{"formula": "InSbSe3", "sg": "Cmc21, No. 36", "case": "under uniaxial strain of +3% in the [100] direction", "xc": "rVV10", "volume [A^3/atom]": 28}